Formula; Space group; Case; Functional; Remark; Result
AlGeP; Imm2; (312) surface; r²SCAN+rVV10; -; surface energy 1.17 J/m²
amorphous In71Ga16Mg13 oxide; -; -; r²SCAN+rVV10; a learned potential made the glass; density 6.34 g/cm³